RhPtZn2 (Fm-3m) by DFT (r2SCAN) => plasma energy ħω_p 6.0 eV, r.m.s. band velocity at the Fermi level 0.80 ×10⁶ m/s, D(EF) including both spins 0.30 per eV per atom, λ 0.10, transport e-ph coupling strength (λtr) 0.11, phonon energy at 50% of the integrated transport EPC strength λtr 14 meV
orthorhombic Ti6NbCo5 (Immm, orthorhombic) by DFT (r2SCAN) => product of resistivity and electron mean free path along the least favourable axis 22.2 ×10⁻¹⁶ Ω m², current spin polarization 18 %